r2SCAN with HSE06 band edges gives the point defect C_Hf in orthorhombic HfO2 [Pca21, No. 29] (remark: further charges may be stable) a (+/0) level relative to the valence band maximum of 1.05 eV, a (+/0) level's depth below the conduction band minimum of 5.04 eV, a (0/2-) level relative to the valence band maximum of 4.06 eV and a (0/2-) level's depth below the conduction band minimum of 2.02 eV.
DD-RSH-CAM gives the point defect In_Cd in orthorhombic Cu2CdGeSe4 a (+/0) level relative to the valence band maximum of 1.34 eV and a (+/0) level's depth below the conduction band minimum of 0.00 eV.
DFT-r2SCAN predicts that the point defect Co_Al in amorphous Al25O62.5Si12.5 (arithmetic mean over sites) (remark: the same calculation in HSE06 failed its lab check; a learned potential made the glass) has a (+/0) level relative to the valence band maximum of 0.14 eV, a (0/-) level relative to the valence band maximum of 2.15 eV and a (-/2-) level relative to the valence band maximum of 4.85 eV.
r2SCAN+rVV10 with HSE06 band edges predicts that interstitial F in BiF5 [I4/m] has a (0/-) level relative to the valence band maximum of 2.35 eV and a (0/-) level's depth below the conduction band minimum of 1.76 eV.